Calculated properties

Crystal; Symmetry; Method; Remark; Result; lab value
O4VW; No. 60; r2SCAN+U; -; "largest atomic magnetic moment 1.55 Bohr magnetons; spontaneous magnetization 0.55 T; absolute value of the spin polarization at EF 100 %; energy change from FM to the most stable non-FM ordering 8 meV per magnetic atom"; -
Cu3KNi3O28P8Sc; No. 3; r2SCAN+U; the magnetic order is undecided; "largest atomic magnetic moment 1.75 Bohr magnetons; spontaneous magnetization 0.07 T; energy change from FM to the most stable non-FM ordering -4 meV per magnetic atom"; -
Mg2Mn2Al4Mo3O16; P63mc; HSE06; the magnetic order is undecided; "largest atomic magnetic moment 4.10 Bohr magnetons; spontaneous magnetization 0.00 T; energy change from FM to the most stable non-FM ordering -20 meV per magnetic atom"; -
C2Sc5; No. 166; r2SCAN; the magnetic order is undecided; "largest atomic magnetic moment 0.48 Bohr magnetons; spontaneous magnetization 0.00 T; absolute value of the spin polarization at EF 0.00 %; energy change from FM to the most stable non-FM ordering -1 meV per magnetic atom"; -
Co3Ge2; No. 51; r2SCAN; -; "largest atomic magnetic moment 1.79 Bohr magnetons; spontaneous magnetization 0.49 T; absolute value of the spin polarization at EF 25 %; energy change from FM to the most stable non-FM ordering 11 meV per magnetic atom"; -
AsMn; No. 225; r2SCAN; -; "largest atomic magnetic moment 3.99 Bohr magnetons; spontaneous magnetization 1.30 T; absolute value of the spin polarization at EF 64 %; energy change from FM to the most stable non-FM ordering 42 meV per magnetic atom"; "AsMn (NiAs type, P63/mmc): ordered moment = 3.4 μB (for Mn); AsMn (P63/mmc): saturation magnetisation = 1.09 T (extrapolated to 0 K)"
LiMg6O13V6; No. 148; r2SCAN; -; "largest atomic magnetic moment 2.06 Bohr magnetons; energy change from FM to the most stable non-FM ordering -276 meV per magnetic atom"; -
Bi7Sb24Se48V; No. 8; r2SCAN+rVV10; the magnetic order is undecided; "largest atomic magnetic moment 2.01 Bohr magnetons; spontaneous magnetization 0.01 T; energy change from FM to the most stable non-FM ordering 0.0 meV per magnetic atom"; -
NiSe5Y2Zn; No. 160; r2SCAN+rVV10; -; "largest atomic magnetic moment 0.88 Bohr magnetons; spontaneous magnetization 0.01 T; absolute value of the spin polarization at EF 6 %"; -
Zr2Nb4Mn12Ga9C9; C2/m; r2SCAN; -; "largest atomic magnetic moment 2.46 Bohr magnetons; spontaneous magnetization 0.00 T; absolute value of the spin polarization at EF 0.00 %; energy change from FM to the most stable non-FM ordering -21 meV per magnetic atom"; -
Co7Pt6; No. 166; r2SCAN; -; "largest atomic magnetic moment 2.15 Bohr magnetons; spontaneous magnetization 1.11 T; absolute value of the spin polarization at EF 69 %; energy change from FM to the most stable non-FM ordering 39 meV per magnetic atom"; -
Al2SnY5; No. 140; r2SCAN+rVV10; the magnetic order is undecided; "largest atomic magnetic moment 0.09 Bohr magnetons; spontaneous magnetization 0.04 T; absolute value of the spin polarization at EF 2 %; energy change from FM to the most stable non-FM ordering 2 meV per magnetic atom"; -
Gd2O2Te; No. 139; r2SCAN; -; "largest atomic magnetic moment 6.85 Bohr magnetons; spontaneous magnetization 0.00 T; energy change from FM to the most stable non-FM ordering -6 meV per magnetic atom"; -
CdFe4O12V2; No. 194; r2SCAN+U; -; "largest atomic magnetic moment 3.79 Bohr magnetons; spontaneous magnetization 0.00 T; energy change from FM to the most stable non-FM ordering -228 meV per magnetic atom"; -
CuFeS4Si; No. 82; r2SCAN; -; "largest atomic magnetic moment 3.53 Bohr magnetons; spontaneous magnetization 0.00 T; energy change from FM to the most stable non-FM ordering -63 meV per magnetic atom"; -
N7NiTi6; No. 11; r2SCAN; the magnetic order is undecided; "largest atomic magnetic moment 0.76 Bohr magnetons; spontaneous magnetization 0.07 T; absolute value of the spin polarization at EF 15 %; energy change from FM to the most stable non-FM ordering 1 meV per magnetic atom"; -